Calculated properties

## Sr7Sn3N2 [Cmmm]
DFT (r2SCAN) results
energy above hull: 0.0 meV/atom
cohesive energy: 3.47 eV/atom
states at Fermi level: 0.13 per eV per atom
unenhanced Sommerfeld coefficient: 3.6 mJ/(mol K²)
density: 4.74 g/cm³
formation energy with spin-orbit coupling: -0.808 eV/atom

## MnNiAl2 [P4/mmm]
DFT (r2SCAN) results
energy above hull: 57 meV/atom
cohesive energy: 4.21 eV/atom
states at Fermi level: 0.48 per eV per atom
unenhanced Sommerfeld coefficient: 4.48 mJ/(mol K²)
density: 5.48 g/cm³

## Pd4CuSb [Cmmm]
DFT (r2SCAN) results
energy above hull: 30 meV/atom
cohesive energy: 4.10 eV/atom
states at Fermi level: 0.41 per eV per atom
unenhanced Sommerfeld coefficient: 5.76 mJ/(mol K²)
density: 11.03 g/cm³
formation energy with spin-orbit coupling: -0.289 eV/atom

## CaNiRuGa2 [I-4m2]
DFT (r2SCAN) results
energy above hull: 21 meV/atom
cohesive energy: 4.17 eV/atom
states at Fermi level: 0.25 per eV per atom
unenhanced Sommerfeld coefficient: 3.00 mJ/(mol K²)
density: 6.45 g/cm³

## PdGaAl [F-43m]
DFT (r2SCAN) results
energy above hull: 75 meV/atom
cohesive energy: 4.05 eV/atom
states at Fermi level: 0.35 per eV per atom
unenhanced Sommerfeld coefficient: 2.49 mJ/(mol K²)
density: 6.56 g/cm³

## ScZr3Al8 [P3m1]
DFT (r2SCAN) results
energy above hull: 6 meV/atom
cohesive energy: 4.73 eV/atom
states at Fermi level: 0.45 per eV per atom
unenhanced Sommerfeld coefficient: 12.7 mJ/(mol K²)
density: 4.19 g/cm³

## Sc4NiIr2 [R-3m]
DFT (r2SCAN) results
energy above hull: 0.0 meV/atom
cohesive energy: 5.85 eV/atom
states at Fermi level: 0.51 per eV per atom
unenhanced Sommerfeld coefficient: 8.33 mJ/(mol K²)
density: 8.08 g/cm³
formation energy with spin-orbit coupling: -0.835 eV/atom

## Ba3CuOs2O9 [C2/m]
DFT (r2SCAN) results
energy above hull: 4 meV/atom
cohesive energy: 5.44 eV/atom
states at Fermi level: 0.44 per eV per atom
unenhanced Sommerfeld coefficient: 15.5 mJ/(mol K²)
density: 8.33 g/cm³
formation energy with spin-orbit coupling: -1.992 eV/atom

## ordered CuSe0.75S0.25 [Pmn21]
DFT (r2SCAN) results
energy above hull: 34 meV/atom
cohesive energy: 3.46 eV/atom
states at Fermi level: 0.75 per eV per atom
unenhanced Sommerfeld coefficient: 3.54 mJ/(mol K²)
density: 5.62 g/cm³

## Sr2PdSi3 [Fmmm]
DFT (r2SCAN) results
energy above hull: 0.0 meV/atom
cohesive energy: 4.32 eV/atom
states at Fermi level: 0.35 per eV per atom
unenhanced Sommerfeld coefficient: 4.98 mJ/(mol K²)
density: 4.38 g/cm³

## NiRh3B2 [C2/m]
DFT (r2SCAN) results
energy above hull: 13 meV/atom
cohesive energy: 5.86 eV/atom
states at Fermi level: 0.57 per eV per atom
unenhanced Sommerfeld coefficient: 8.10 mJ/(mol K²)
density: 9.55 g/cm³

## Mo3CoPtN [P213]
DFT (r2SCAN) results
energy above hull: 0.0 meV/atom
cohesive energy: 5.67 eV/atom
states at Fermi level: 0.72 per eV per atom
unenhanced Sommerfeld coefficient: 10.20 mJ/(mol K²)
density: 12.03 g/cm³
formation energy with spin-orbit coupling: -0.325 eV/atom

## LaSc2Ga3 [P4/mmm]
DFT (r2SCAN) results
energy above hull: 80 meV/atom
cohesive energy: 4.04 eV/atom
states at Fermi level: 0.44 per eV per atom
unenhanced Sommerfeld coefficient: 6.18 mJ/(mol K²)
density: 5.74 g/cm³

## Y3TaPt12 [P4/mmm]
DFT (r2SCAN) results
energy above hull: 2 meV/atom
cohesive energy: 6.53 eV/atom
states at Fermi level: 0.43 per eV per atom
unenhanced Sommerfeld coefficient: 16.2 mJ/(mol K²)
density: 17.24 g/cm³
formation energy with spin-orbit coupling: -0.960 eV/atom

## FeNi14Zn [Amm2]
DFT (r2SCAN) results
energy above hull: 50 meV/atom
cohesive energy: 4.47 eV/atom
states at Fermi level: 1.05 per eV per atom
unenhanced Sommerfeld coefficient: 39.7 mJ/(mol K²)
density: 9.11 g/cm³

## Zr2CuIn3 [Cm]
DFT (r2SCAN) results
energy above hull: 81 meV/atom
cohesive energy: 4.03 eV/atom
states at Fermi level: 0.27 per eV per atom
unenhanced Sommerfeld coefficient: 3.78 mJ/(mol K²)
density: 7.97 g/cm³

## Y2Fe3Al14 [P63/mmc]
DFT (r2SCAN) results
energy above hull: 7 meV/atom
cohesive energy: 4.16 eV/atom
states at Fermi level: 0.39 per eV per atom
unenhanced Sommerfeld coefficient: 17.5 mJ/(mol K²)
density: 4.04 g/cm³

## Pt2ZnAl3 [Pmc21]
DFT (r2SCAN) results
energy above hull: 71 meV/atom
cohesive energy: 4.77 eV/atom
states at Fermi level: 0.17 per eV per atom
unenhanced Sommerfeld coefficient: 2.34 mJ/(mol K²)
density: 9.92 g/cm³
formation energy with spin-orbit coupling: -0.818 eV/atom

## Cs2LiTlBr5 [Cmc21]
r2SCAN+rVV10 results
energy above hull: 97 meV/atom
cohesive energy: 2.91 eV/atom
states at Fermi level: 0.09 per eV per atom
unenhanced Sommerfeld coefficient: 1.89 mJ/(mol K²)
density: 4.47 g/cm³
formation energy with spin-orbit coupling: -1.458 eV/atom

## MgAl4 [I4/m]
DFT (r2SCAN) results
energy above hull: 30 meV/atom
cohesive energy: 3.19 eV/atom
states at Fermi level: 0.36 per eV per atom
unenhanced Sommerfeld coefficient: 4.30 mJ/(mol K²)
density: 2.58 g/cm³

## Y8Bi3Sb3 [C2]
r2SCAN+rVV10 results
energy above hull: 46 meV/atom
cohesive energy: 4.71 eV/atom
states at Fermi level: 0.47 per eV per atom
unenhanced Sommerfeld coefficient: 15.7 mJ/(mol K²)
density: 7.09 g/cm³
formation energy with spin-orbit coupling: -1.068 eV/atom

## Sr3In2 [C2/c]
DFT (r2SCAN) results
energy above hull: 0.0 meV/atom
cohesive energy: 2.52 eV/atom
states at Fermi level: 0.67 per eV per atom
unenhanced Sommerfeld coefficient: 7.90 mJ/(mol K²)
density: 4.42 g/cm³

## Mn3NiPt12 [P4/mmm]
DFT (r2SCAN) results
energy above hull: 8 meV/atom
cohesive energy: 5.56 eV/atom
states at Fermi level: 0.85 per eV per atom
unenhanced Sommerfeld coefficient: 31.8 mJ/(mol K²)
density: 18 g/cm³
formation energy with spin-orbit coupling: -0.384 eV/atom

## Zr2Ti3Ru [R-3m]
DFT (r2SCAN) results
energy above hull: 0.0 meV/atom
cohesive energy: 5.58 eV/atom
states at Fermi level: 1.08 per eV per atom
unenhanced Sommerfeld coefficient: 15.36 mJ/(mol K²)
density: 6.49 g/cm³